First-principles data

According to r2SCAN+rVV10, Ti2Be4B2C3 (R-3m) has an average volume per atom of 7.9 Å³/atom.

At the DFT (LDA) level, a two-dimensional structure of B1 P1 (P6<sub>3</sub>/mmc) (1L) shows a cleaving energy of 0.18 J/m².